crystal  space group  theory  result
Ge2WF8  P-1  r2SCAN+U+rVV10  vibrational contribution to the entropy at 50 K 51 J/(mol K); vibrational contribution to the entropy at 100 K 119 J/(mol K); vibrational contribution to the entropy at 200 K 236 J/(mol K); vibrational contribution to the entropy at 298 K 324 J/(mol K); vibrational contribution to the entropy at 600 K 499 J/(mol K); vibrational contribution to the entropy at 1000 K 636 J/(mol K)
V-W-Mo compound V14WMo  Cmmm, No. 65  r²SCAN  energy above hull (E_hull) 13 meV/atom; cohesive energy 4.97 eV per atom; DOS at the Fermi level 1.17 per eV per atom; Sommerfeld parameter γ from the bare DOS at EF 44.0 mJ/(mol K²); density 7.53 g/cm³; heat of formation with spin-orbit effects included -0.032 eV per atom
LaZn2GeN  Cmcm, No. 63  r²SCAN  energy above hull (E_hull) 29 meV/atom; cohesive energy 3.75 eV per atom; DOS at the Fermi level 0.14 per eV per atom; Sommerfeld parameter γ from the bare DOS at EF 1.60 mJ/(mol K²); density 7.03 g/cm³
strontium tungsten nitride Sr2WN3  P-1, No. 2  r²SCAN  vibrational contribution to the entropy at 50 K 15.6 J/(mol K); vibrational contribution to the entropy at 100 K 50.4 J/(mol K); vibrational contribution to the entropy at 200 K 111.6 J/(mol K); vibrational contribution to the entropy at 298 K 156.6 J/(mol K); vibrational contribution to the entropy at 600 K 249.0 J/(mol K); vibrational contribution to the entropy at 1000 K 322.2 J/(mol K)